Computed values

[rev-vdW-DF2] arsenic trichloride (P2_1/c, monoclinic), pressure: 8 GPa: average volume per atom = 20.5 Å3/atom
[HSE06] AlCuTe4Zn2 (I-42m, tetragonal): average volume per atom = 28.3 Å3/atom
[r²SCAN+rVV10] BaGaNiSr (R3m, rhombohedral): average volume per atom = 33.4 Å3/atom
[r²SCAN+rVV10] PdSe6Cl2 (P21/c): average volume per atom = 25.9 Å3/atom
[r²SCANh] AgNTeTh (P4/nmm, tetragonal): average volume per atom = 22.1 Å3/atom
[GFN1-xTB (tight binding)] ZrWS4 (Cm) (remark: doubtful: it relaxed to a cell whose proportions differ from the given one's by over 8%): average volume per atom = 18.9 Å3/atom
[HSE06] AlAu3O6 (C2/m), -1% uniaxial strain along [010] (remark: doubtful: two programs disagree under PBEsol): average volume per atom = 12.2 Å3/atom
[r²SCAN] FN2Rb2 (C2/m, monoclinic): average volume per atom = 21.5 Å3/atom
[HSE06] H2PdRb2 (I4/mmm, tetragonal): average volume per atom = 24.3 Å3/atom
[BEEF-vdW] Mn2Pt (P-3m1, trigonal), pressure: 20 GPa: average volume per atom = 12.9 Å3/atom
[r²SCAN] ScTi4Zn5 (P4/mmm, tetragonal): average volume per atom = 16.0 Å3/atom
[r²SCAN] Al4Co5NiTi2 (I4/mmm, tetragonal), +1.5% uniaxial strain parallel to [001]: average volume per atom = 12.0 Å3/atom
[SevenNet-0 (machine-learned potential)] EuFSbZn (P4/nmm, tetragonal): average volume per atom = 21.5 Å3/atom
[PET-OMat-S (machine-learned potential)] Al2Ga3Zr3 (Pmmm, orthorhombic), +0.75% (100) biaxial strain: average volume per atom = 18.6 Å3/atom
[r²SCAN] Co5Ir4 (I4/mmm, tetragonal): average volume per atom = 12.6 Å3/atom
[SevenNet-l3i5 (machine-learned potential)] Au2V3 (I4/mmm, tetragonal) (remark: doubtful: it relaxed to a cell whose proportions differ from the given one's by over 8%): average volume per atom = 15.3 Å3/atom